## Ga3V2Zr3 (P6_3/mcm)
r²SCAN results
remark: metallic, and in good metals electrons carry most of the heat
K/G: 1.62
longitudinal wave speed cL: 5.54 km s⁻¹
S-wave velocity VS: 3.22 km s⁻¹
average elastic wave velocity vm: 3.58 km s⁻¹
θ_Debye: 407 K
κL,min: 0.98 W/mK